Simulation summary

r²SCAN predicts that Fe2W Laves phase has a conventional cell volume (12 atoms) of 154.8 Å³.